Simulation summary

1. Mn5Cr4O12 [P-1]: r2SCAN+U effective density of valence states at 300 K 1.1e+20 per cm³, distance to the next valence band of its spin 0.12 eV, distance to the valence top of the other spin 0.59 eV
2. Zn2PaPuO8 [Cmmm, #65]: DFT (r2SCAN) effective density of valence states at 300 K 2.1e+20 per cm³, distance to the next valence band of its spin 0.19 eV, distance to the valence top of the other spin 0.02 eV
3. K4YPu3O12 [I4/mmm]: DFT (r2SCAN) effective density of valence states at 300 K 3.6e+20 per cm³, distance to the next valence band of its spin 0.25 eV, distance to the valence top of the other spin 1.48 eV
4. Ba3Fe(BO3)3 [R-3, #148]: r2SCAN+U effective density of valence states at 300 K 5.8e+20 per cm³, distance to the next valence band of its spin 0.00 eV, distance to the valence top of the other spin 0.10 eV
5. CsTlNbBr6 [C2/c, #15]: r2SCAN+rVV10 effective density of valence states at 300 K 1e+20 per cm³, distance to the next valence band of its spin 0.00 eV, distance to the valence top of the other spin 1.54 eV
6. CoMn2(PO4)3 [P-1, #2]: r2SCAN+U effective density of valence states at 300 K 8.5e+19 per cm³, distance to the next valence band of its spin 0.58 eV, distance to the valence top of the other spin 0.03 eV
7. MnV(PO4)2 [P2_1/m, #11]: r2SCAN+U effective density of valence states at 300 K 1.4e+20 per cm³, distance to the next valence band of its spin 0.00 eV, distance to the valence top of the other spin 1.84 eV
8. CsPuS2 [R-3m, #166]: r2SCAN+rVV10 effective density of valence states at 300 K 1.3e+19 per cm³, distance to the next valence band of its spin 0.48 eV, distance to the valence top of the other spin 2.08 eV
9. K3Pu2TiS6 [C2/m, #12]: DFT (r2SCAN) effective density of valence states at 300 K 4.7e+20 per cm³, distance to the next valence band of its spin 0.00 eV, distance to the valence top of the other spin 1.80 eV
10. KTl2NpF8 [I-4m2, #119]: DFT (r2SCAN) effective density of valence states at 300 K 1.8e+20 per cm³, distance to the next valence band of its spin 0.22 eV, distance to the valence top of the other spin 0.51 eV
11. CsV4Se8O24Cl [I4, #79]: r2SCAN+U effective density of valence states at 300 K 4.9e+20 per cm³, distance to the next valence band of its spin 0.00 eV, distance to the valence top of the other spin 1.30 eV
12. Mn2InGaO6 [R3, #146]: r2SCAN+U effective density of valence states at 300 K 1e+20 per cm³, distance to the next valence band of its spin 0.24 eV, distance to the valence top of the other spin 1.88 eV
13. CsEuBr3 [Pnma, #62]: r2SCAN+rVV10 effective density of valence states at 300 K 1.7e+21 per cm³, distance to the next valence band of its spin 0.00 eV
14. CuC10N3H9Cl2 [C2, #5]: r2SCAN+rVV10 effective density of valence states at 300 K 7.5e+20 per cm³, distance to the next valence band of its spin 0.31 eV, distance to the valence top of the other spin 0.02 eV
15. tetragonal SrCuO2: hybrid DFT (HSE06) effective density of valence states at 300 K 1.6e+20 per cm³
16. Yb2Cu3(TeO3)4Cl4 [P-1]: r2SCAN+rVV10 effective density of valence states at 300 K 4e+20 per cm³, distance to the next valence band of its spin 0.03 eV